zinc-blende SiGe (space group F-43m), vacancy of Ge next to a vacancy of Si, an ordered alloy | HSE06 (remark: v_Ge–v_Si(0) can rearrange into a lower defect; v_Ge–v_Si can rearrange into a lower defect) | transition level above valence band (+1/0) 0.10 eV | transition level below conduction band (+1/0) 1.00 eV | transition level above valence band (0/-1) 0.37 eV | transition level below conduction band (0/-1) 0.72 eV